{"compound": "Al7 F17 O2", "space_group": "C2", "method": "r²SCAN", "unit cell volume (Z = 4) [Å³]": 1006}
{"compound": "Mg1 Mn3 Se4", "space_group": "Pmn2₁", "method": "r2SCAN+rVV10", "unit cell volume [Å³]": 401.1, "number of atoms in the cell": 16}
{"compound": "Al1 O6 Y3", "space_group": "R3", "method": "SevenNet-0 (machine-learned potential)", "unit cell volume (hexagonal axes) [Å³]": 391.8, "number of formula units Z": 3, "volume per atom [Å³]": 13.06}
{"compound": "Ta2WCo9", "space_group": "R3m", "method": "r²SCAN", "unit cell volume (hexagonal axes) [Å³]": 414.6, "number of atoms in the cell": 36}